First-principles data

* HoMnGe (space group Pnma): r2SCAN ε_2 at 3 eV excluding the intraband (Drude) term 11, ε_2 at 5 eV excluding the intraband (Drude) term 9.1
* CoAsTe (space group P21/c): r2SCAN ε_2 at 0.5 eV excluding the intraband (Drude) term 3.4, ε_2 at 0.75 eV excluding the intraband (Drude) term 5.2, ε_2 at 1 eV excluding the intraband (Drude) term 5.5, ε_2 at 1.25 eV excluding the intraband (Drude) term 14, ε_2 at 1.5 eV excluding the intraband (Drude) term 18, ε_2 at 2 eV excluding the intraband (Drude) term 23